Computed values

Q: What does r2SCAN+rVV10 give for KMgH3(110) with a MoSi2(110) overlayer?
A: The shortest film–substrate distance is 1.80 Å and the interface dipole potential is 0.39 eV.

Q: What does r2SCAN+rVV10 give for AlInN2(010) [wurtzite (10-10)] with a Ru(10-11) overlayer?
A: The shortest film–substrate distance is 2.24 Å and the interface dipole potential is 1.04 eV.

Q: What does r2SCAN+rVV10 give for TiO2(101) [I41/amd] with a NbRu(110) overlayer?
A: The shortest film–substrate distance is 1.94 Å and the interface dipole potential is -0.59 eV.

Task: estimate the r2SCAN+rVV10 result for cubic C(110) with an InP(110) overlayer.
Answer: shortest film–substrate distance 1.88 Å

Task: estimate the r2SCAN+rVV10 result for BiOF(001) with a Cr2AlC(0001) overlayer.
Answer: shortest film–substrate distance 1.74 Å and interface dipole potential 0.96 eV

Q: What does r2SCAN+rVV10 give for V2O5(001) with a Ni3B(001) overlayer?
A: The shortest film–substrate distance is 1.80 Å and the interface dipole potential is -2.12 eV.

Q: What does r2SCAN+rVV10 give for I4/mmm Gd2BiO2(101) on Ama2 Sr2SnS4(010)?
A: The shortest film–substrate distance is 2.26 Å and the interface dipole potential is -0.46 eV.

Q: What does r2SCAN+rVV10 give for Pbam Pb3O4(110) on Fd-3m Si(111)?
A: The shortest film–substrate distance is 1.62 Å.

Q: What does r2SCAN+rVV10 give for Pn-3m Cu2O(110) on Pnma Sr3SiO(100)?
A: The shortest film–substrate distance is 2.05 Å.

Q: What does r2SCAN+rVV10 give for MgI2(0001) with a PdTe2(0001) overlayer?
A: The shortest film–substrate distance is 4.07 Å and the interface dipole potential is 0.387 eV.

Q: What does r2SCAN+rVV10 give for Fm-3m LaS(100) on I-42d MgSiAs2(001)?
A: The shortest film–substrate distance is 2.90 Å and the interface dipole potential is -3.29 eV.

Task: estimate the r2SCAN+rVV10 result for P6/mmm TaB2(10-12) on F-43m BP(110).
Answer: shortest film–substrate distance 1.88 Å and interface dipole potential -1.15 eV

Q: What does r2SCAN+rVV10 give for Pm-3m BaMoO3(110) on F-43m BP(110)?
A: The shortest film–substrate distance is 1.44 Å and the interface dipole potential is -1.80 eV.

Task: estimate the r2SCAN+rVV10 result for rhombohedral BaTiO3(11-20) with a Ba3SnO(110) overlayer.
Answer: shortest film–substrate distance 2.61 Å and interface dipole potential -1.73 eV

Task: estimate the r2SCAN+rVV10 result for NaBr(110) with a trigonal SiO2(01-11) overlayer.
Answer: shortest film–substrate distance 2.12 Å

Task: estimate the r2SCAN+rVV10 result for SrZnF4(101) with a SiO2(110) [I-42d] overlayer.
Answer: shortest film–substrate distance 1.60 Å

Q: What does r2SCAN+rVV10 give for HgCdTe2(001) [zincblende (100)] with a PaAs(100) overlayer?
A: The shortest film–substrate distance is 3.05 Å and the interface dipole potential is -1.01 eV.

Task: estimate the r2SCAN+rVV10 result for cubic GeTe(100) with a W2B(211) overlayer.
Answer: shortest film–substrate distance 2.14 Å and interface dipole potential 0.661 eV

Task: estimate the r2SCAN+rVV10 result for trigonal La2O3(01-11) with a LiPd(10-10) overlayer.
Answer: shortest film–substrate distance 1.86 Å and interface dipole potential 1.38 eV

Task: estimate the r2SCAN+rVV10 result for Pbca HfO2(011) on P3121 GeO2(10-10).
Answer: shortest film–substrate distance 1.75 Å and interface dipole potential -2.88 eV

Q: What does r2SCAN+rVV10 give for Pm-3m ScPt3(110) on I41md NbP(001)?
A: The shortest film–substrate distance is 2.40 Å.

Task: estimate the r2SCAN+rVV10 result for MgMoN2(10-12) with a NiAl(110) overlayer.
Answer: shortest film–substrate distance 1.94 Å and interface dipole potential 0.471 eV

Q: What does r2SCAN+rVV10 give for I-42d MgSiAs2(001) on P-4m2 InGaP2(001) [zincblende (100)], fit 3?
A: The shortest cross-interface distance d_min is 2.26 Å.

Task: estimate the r2SCAN+rVV10 result for ZnAl2Se4(100) with an AlP(100) overlayer.
Answer: shortest film–substrate distance 2.28 Å

Task: estimate the r2SCAN+rVV10 result for hexagonal Si3N4(10-10) with a LaPd3(111) overlayer.
Answer: shortest film–substrate distance 2.29 Å and interface dipole potential -1.70 eV

Q: What does r2SCAN+rVV10 give for BaMg2As2(0001) with a LiPb(11-20) overlayer?
A: The shortest film–substrate distance is 2.67 Å and the interface dipole potential is 0.30 eV.

Task: estimate the r2SCAN+rVV10 result for AlInP2(001) [zincblende (100)] with a SrAg5(10-10) overlayer, lattice match 2.
Answer: shortest film–substrate distance 2.56 Å and interface dipole potential -1.25 eV

Task: estimate the r2SCAN+rVV10 result for Sr2PdO3(001) with a fcc Co(110) overlayer.
Answer: shortest film–substrate distance 1.83 Å and interface dipole potential 2.39 eV

Task: estimate the r2SCAN+rVV10 result for BaS(100) with an Au(111) overlayer, lattice match 2.
Answer: shortest film–substrate distance 2.61 Å and interface dipole potential 1.99 eV